Calculated properties

SrInSn4 [C2/m]; r2SCAN; unit cell volume: 353.8 Å³; number of formula units Z: 2; volume per atom: 29.48 Å³
iron orthotantalate [F222]; HISS; unit cell volume: 292.6 Å³; number of atoms in the cell: 24
SnZn4Se5 [I-4m2]; r2SCAN; unit cell volume (20 atoms): 504.3 Å³; volume per atom: 25.21 Å³
SrScIO6 [P-31c]; r2SCAN; unit cell volume (Z = 2): 260.5 Å³
ScZrCuGa [F-43m]; r2SCAN; unit cell volume (16 atoms): 287.5 Å³; volume per atom: 17.97 Å³
antifluorite dirubidium selenide; PBE; unit cell volume: 533.3 Å³; number of formula units Z: 4
BaHfSbBi [R3m]; PET-MAD-S 1.6 (machine-learned potential); unit cell volume (hexagonal axes): 399.4 Å³; number of formula units Z: 3
Cu2TiSn [Fm-3m]; r2SCAN; unit cell volume: 240.6 Å³; number of formula units Z: 4
YIr6B5 [C2/m]; r2SCAN; unit cell volume (Z = 2): 306.7 Å³
Sn3PbSi [R3m]; HSE06; unit cell volume (hexagonal axes, Z = 6): 988.3 Å³
ScSbO3 [R-3]; vdW-DF-cx; unit cell volume (hexagonal axes, 30 atoms): 480.6 Å³; volume per atom: 16.02 Å³
ordered Sc0.25Ga0.75N [Pm-3m]; GFN1-xTB (tight binding); unit cell volume: 78.19 Å³; number of atoms in the cell: 8
Ti6Ni3AgAl2 [I4mm]; PBEsol; unit cell volume (24 atoms): 347.1 Å³
Co3Pd5 [P4/mmm]; r²SCAN+rVV10; unit cell volume (8 atoms): 107.4 Å³
YCd2In [Fm-3m]; PBEsol; unit cell volume (Z = 4): 365.3 Å³
EuRu4Sb12 [Im-3]; HSEsol; unit cell volume (Z = 2): 781.3 Å³
Ba2AgSbO5 [Cmcm]; r2SCAN; unit cell volume: 572.4 Å³; number of atoms in the cell: 36
Pb2TiHfO6 [Amm2]; MACE-MPA-0 (machine-learned potential); unit cell volume: 279.0 Å³; number of formula units Z: 2
Rb2Mg3NpF12 [R-3m]; r²SCAN+U; unit cell volume (hexagonal axes): 792.2 Å³; number of formula units Z: 3; volume per atom: 14.67 Å³
Li5BiO [F-43m]; PET-OMat-S (machine-learned potential); unit cell volume: 495.3 Å³; number of formula units Z: 4
lead monosulfide [Amm2]; LDA; unit cell volume: 324.4 Å³; number of atoms in the cell: 12; volume per atom: 27.03 Å³
In2TiSe5 [C2/m]; r2SCAN; unit cell volume: 835.8 Å³; number of atoms in the cell: 32
PbHg2ZnSe4 [Pm]; optB88-vdW; unit cell volume (8 atoms): 246.1 Å³
SrTaPt [P4/nmm]; WC; unit cell volume (Z = 2): 150.3 Å³